## KAgPuSeS2 [P2_1/m]
r2SCAN+rVV10 results
Pu-projected spin moment magnitude from a calculation with spin-orbit coupling: 3.95 μB
total spin magnetization with SOC: 3.91 μB per formula unit

## magnesium mercury zinc telluride Mg2HgZn2Te5 [Imm2], (100) surface, 4.4 Å film
r2SCAN+rVV10 results
surface energy per unit area: 0.3 J/m^2